Calculated properties

According to PW91, PdSi (space group P213) has a cell volume V (8 atoms) of 118.0 Å³. According to PET-OMat-S (machine-learned potential), Li4Pd2GaAl (space group P-6m2) has a cell volume (8 atoms) of 130.2 Å³. According to r2SCAN+U+rVV10, Cu2Si2O5 (space group P2_1/c) has a unit-cell volume of 503.3 Å³ and a number of atoms in the cell of 36. According to GGA-PBEsol, AgAsSe (space group Pnma) has a cell volume V (Z = 4) of 298.8 Å³. At the vdW-DF-cx level, Li2PbSnS5 (space group P3m1) shows a cell volume of 183.5 Å³ and a number of atoms in the cell of 9. At the PET-MAD-S 1.6 (machine-learned potential) level, Cd3HgSe4 (space group P-43m) shows a cell volume V (8 atoms) of 232.8 Å³ and a volume per atom of 29.10 Å³. At the LDA level, zinc-blende gallium mononitride (space group F-43m) shows a unit cell volume (8 atoms) of 89.81 Å³. According to GGA-PBEsol, Ba2PdS (space group Fd-3m) has a cell volume V (Z = 16) of 2075 Å³ and a volume per atom of 32.42 Å³.